Simulation summary

According to r²SCAN, La3MgN3 in P4/mmm has a Drude plasma frequency of 2.60 eV, a vF,rms of 3.39 ×10⁵ m/s, a ρλ of 29.0 ×10⁻¹⁶ Ω m², a minimum plasma energy ħω_p of 2.32 eV, a highest plasma frequency ωp in any direction of 3.08 eV and a figure of merit ρλ along the optimal transport axis of 20.2 ×10⁻¹⁶ Ω m².
At the r²SCAN level, BaRh3GeB in Cmcm shows a Drude plasma frequency of 2.03 eV, a vF,rms of 2.92 ×10⁵ m/s, a ρλ of 38.8 ×10⁻¹⁶ Ω m², a minimum plasma energy ħω_p of 1.71 eV, a highest plasma frequency ωp in any direction of 2.23 eV and a figure of merit ρλ along the optimal transport axis of 34.6 ×10⁻¹⁶ Ω m².
According to r²SCAN, orthorhombic Mo₃YB₇ in Pnma, orthorhombic has a Drude plasma frequency of 2.84 eV, a vF,rms of 3.65 ×10⁵ m/s, a ρλ of 23.6 ×10⁻¹⁶ Ω m², a minimum plasma energy ħω_p of 2.29 eV, a highest plasma frequency ωp in any direction of 3.35 eV and a figure of merit ρλ along the optimal transport axis of 16.7 ×10⁻¹⁶ Ω m².
According to r²SCAN, monoclinic Au₂PtCa₂ in C2/m, monoclinic has a Drude plasma frequency of 3.71 eV, a vF,rms of 6.66 ×10⁵ m/s, a ρλ of 25.1 ×10⁻¹⁶ Ω m², a minimum plasma energy ħω_p of 3.17 eV, a highest plasma frequency ωp in any direction of 4.40 eV and a figure of merit ρλ along the optimal transport axis of 18.8 ×10⁻¹⁶ Ω m².
At the r²SCAN level, Sc3CoC4 in Immm shows a Drude plasma frequency of 2.32 eV, a vF,rms of 2.92 ×10⁵ m/s, a ρλ of 29.7 ×10⁻¹⁶ Ω m², a minimum plasma energy ħω_p of 1.31 eV, a highest plasma frequency ωp in any direction of 2.71 eV and a figure of merit ρλ along the optimal transport axis of 19.4 ×10⁻¹⁶ Ω m².
At the r²SCAN level, orthorhombic Ba₆Si₅N₂ in Pmmn, orthorhombic shows a Drude plasma frequency of 1.73 eV, a vF,rms of 4.05 ×10⁵ m/s, a ρλ of 69.6 ×10⁻¹⁶ Ω m², a minimum plasma energy ħω_p of 0.43 eV, a highest plasma frequency ωp in any direction of 2.93 eV and a figure of merit ρλ along the optimal transport axis of 24.9 ×10⁻¹⁶ Ω m².
At the r²SCAN level, Ti3Rh4Zn in P4/mmm shows a Drude plasma frequency of 3.95 eV, a vF,rms of 3.18 ×10⁵ m/s, a ρλ of 10.5 ×10⁻¹⁶ Ω m², a minimum plasma energy ħω_p of 2.43 eV, a highest plasma frequency ωp in any direction of 4.53 eV and a figure of merit ρλ along the optimal transport axis of 8.13 ×10⁻¹⁶ Ω m².
At the r²SCAN level, gamma-Rh₂SrAs₂ shows a Drude plasma frequency of 4.07 eV, a vF,rms of 4.59 ×10⁵ m/s, a ρλ of 14.8 ×10⁻¹⁶ Ω m², a minimum plasma energy ħω_p of 3.91 eV, a highest plasma frequency ωp in any direction of 4.15 eV and a figure of merit ρλ along the optimal transport axis of 13.9 ×10⁻¹⁶ Ω m².
At the r²SCAN level, triclinic Zn₅Au₂Pd₂ in P1̄, triclinic shows a Drude plasma frequency of 6.53 eV, a vF,rms of 9.49 ×10⁵ m/s, a ρλ of 11.8 ×10⁻¹⁶ Ω m², a minimum plasma energy ħω_p of 6.31 eV, a highest plasma frequency ωp in any direction of 6.78 eV and a figure of merit ρλ along the optimal transport axis of 11.3 ×10⁻¹⁶ Ω m².
At the r²SCAN level, tetragonal Ag₂CaGe₂ in I4/mmm, tetragonal shows a Drude plasma frequency of 5.44 eV, a vF,rms of 9.29 ×10⁵ m/s, a ρλ of 15.7 ×10⁻¹⁶ Ω m², a minimum plasma energy ħω_p of 4.96 eV, a highest plasma frequency ωp in any direction of 6.30 eV and a figure of merit ρλ along the optimal transport axis of 12.0 ×10⁻¹⁶ Ω m².
According to r²SCAN, tetragonal SnRh₂La₂ in P4/mbm, tetragonal has a Drude plasma frequency of 3.46 eV, a vF,rms of 4.35 ×10⁵ m/s, a ρλ of 18.7 ×10⁻¹⁶ Ω m², a minimum plasma energy ħω_p of 3.31 eV, a highest plasma frequency ωp in any direction of 3.75 eV and a figure of merit ρλ along the optimal transport axis of 15.7 ×10⁻¹⁶ Ω m².
At the r²SCAN level, monoclinic Au₄Zr₃Ge₄ in Pm, monoclinic shows a Drude plasma frequency of 1.01 eV, a vF,rms of 2.10 ×10⁵ m/s, a ρλ of 116 ×10⁻¹⁶ Ω m², a minimum plasma energy ħω_p of 0.90 eV, a highest plasma frequency ωp in any direction of 1.12 eV and a figure of merit ρλ along the optimal transport axis of 92.1 ×10⁻¹⁶ Ω m².
According to r²SCAN, monoclinic AgIrLa₂ in P2₁/m, monoclinic has a Drude plasma frequency of 3.43 eV, a vF,rms of 4.31 ×10⁵ m/s, a ρλ of 19.2 ×10⁻¹⁶ Ω m², a minimum plasma energy ħω_p of 3.02 eV, a highest plasma frequency ωp in any direction of 4.00 eV and a figure of merit ρλ along the optimal transport axis of 14.9 ×10⁻¹⁶ Ω m².
According to r²SCAN, rhombohedral Ga₄CuNi₂Y in R3̄m, rhombohedral has a Drude plasma frequency of 5.24 eV, a vF,rms of 6.08 ×10⁵ m/s, a ρλ of 11.5 ×10⁻¹⁶ Ω m², a minimum plasma energy ħω_p of 3.56 eV, a highest plasma frequency ωp in any direction of 5.90 eV and a figure of merit ρλ along the optimal transport axis of 9.45 ×10⁻¹⁶ Ω m².
At the r²SCAN level, Fe6NiGaN2 in Fm-3m shows a Drude plasma frequency of 3.11 eV, a vF,rms of 2.07 ×10⁵ m/s, a ρλ of 14.2 ×10⁻¹⁶ Ω m² and a spin polarization of the current of 34 %.
At the r²SCAN level, monoclinic Ga₄In₅ in C2/m, monoclinic shows a Drude plasma frequency of 7.06 eV, a vF,rms of 10.9 ×10⁵ m/s, a ρλ of 11.2 ×10⁻¹⁶ Ω m², a minimum plasma energy ħω_p of 5.99 eV, a highest plasma frequency ωp in any direction of 7.78 eV and a figure of merit ρλ along the optimal transport axis of 9.39 ×10⁻¹⁶ Ω m².